DFT results

When FeCrCN (#187) (m/n superlattice, m = 3, n = 3) is calculated with DFT (PBE) (remark: doubtful), the largest spin moment on one atom is 2.045 μB.
When the rubidium potassium iodide RbKI3 (#8) is calculated with r2SCAN+rVV10, from the optical spectrum, the plasma energy of the free electrons is 3.16 eV.
When L12 Al3Mg is calculated with linear response in r2SCAN, the electron-phonon coupling λ is 0.39.
When InHI2 (Immm) is calculated with DFT (r2SCAN) (remark: without LO-TO splitting), the top optical phonon is 1197 cm⁻¹.
When the yttrium gallium hydride YGaH (#63) is calculated with DFT (PBEsol), the resistivity at 300 K of a square wire 8 nm wide is 33.1 μΩ cm.
We ran r2SCAN with spin-orbit coupling on the magnesium lead phosphide MgPb2P2 (#166) and found that its inversion energy by r2SCAN (negative if inverted) is 0.41 eV.
When TiCCl4F4 (#2) is calculated with r2SCAN+D4, the calculated band gap is 3.3 eV.
When BeNa12Te3F8 (#217) is calculated with DFT (r2SCAN), the net moment is 0.0 μB per atom.